DFT results

## tetragonal Pb$_{2}$TiMnO$_{6}$ (#123)
r²SCAN results
remark: another spin order may be lower
magnetic moment: 3.03 μB per formula unit

## monoclinic Ba$_{2}$NiB$_{2}$O$_{6}$ (#12)
N12-SX results
remark: other calculations of this phase find no net moment
magnetic moment: 2.00 μB per formula unit

## orthorhombic Cr$_{2}$TaNbO$_{8}$ (#44)
GGA-PBEsol results
remark: other calculations of this phase find no net moment
magnetic moment: 6.0 μB per formula unit

## tetragonal GdBiO$_{2}$I$_{2}$ (#99)
r²SCAN+rVV10 results
magnetic moment: 0.00 μB per formula unit

## cubic KZnH$_{3}$ (#221)
r²SCAN results
magnetic moment: 0.00 μB per formula unit

## cubic BaPd$_{4}$Sn$_{12}$ (#204)
r²SCAN results
magnetic moment: 0.00 μB per formula unit

## trigonal Dy$_{4}$MgBi$_{5}$ (#164)
r²SCAN results
remark: 4f moments left out
magnetic moment: 0.00 μB per formula unit

## hexagonal Fe$_{3}$GaPb$_{2}$ (#191)
BEEF-vdW results
magnetic moment: 0.00 μB per formula unit

## delta-SrSiO$_{3}$
r²SCAN results
magnetic moment: 0.00 μB per formula unit

## rhombohedral BiSe (#160)
r²SCAN+D4 results
magnetic moment: 0.00 μB per formula unit

## hexagonal CrNiGe (#194)
GGA-PBEsol results
remark: not the ground state
magnetic moment: 1.87 μB per formula unit

## cubic LaRuGa$_{3}$ (#221)
r²SCAN results
magnetic moment: 0.08 μB per formula unit

## rhombohedral ZnAlPSe (#160)
r²SCAN+rVV10 results
magnetic moment: 0.00 μB per formula unit

## BiF3 (Pmmn)
r²SCAN results
magnetic moment: 0.00 μB per formula unit

## LiSnP (P63mc)
r²SCAN results
magnetic moment: 0.00 μB per formula unit

## rhombohedral Ba$_{3}$Au (#166)
GGA-PBE results
magnetic moment: 0.00 μB per formula unit